{"formula": "Cd3In", "sg": "Pm-3m", "xc": "DFT-r2SCAN", "states at the Fermi level [per eV per atom]": 0.31}
{"formula": "Pb3V2O8", "sg": "P21/c", "xc": "DFT-r2SCAN", "elastic constant (C11) [GPa]": 118, "elastic constant (C12) [GPa]": 39.8, "elastic constant (C13) [GPa]": 24.6, "elastic constant (C22) [GPa]": 53.0, "elastic constant (C23) [GPa]": 34.7, "elastic constant (C33) [GPa]": 94.9}
{"formula": "Au₂InGe (gold indium germanide)", "sg": "R3̄m", "xc": "DFT-r2SCAN", "field gradient Vzz (In) [×10²¹ V/m²]": 0.21, "field gradient's asymmetry (In)": 0.00, "quadrupole coupling size (In) [MHz]": 3.99, "highest NQR line (In) [MHz]": 0.665, "field gradient Vzz (Ge) [×10²¹ V/m²]": 4.03, "field gradient's asymmetry (Ge)": 0.00}
{"formula": "Ca-Mg-Rh-Sn compound Ca₂MgRh₂Sn₃", "sg": "Cm", "xc": "DFT-r2SCAN", "mean interband ε2 from 800 to 2500 nm": 31}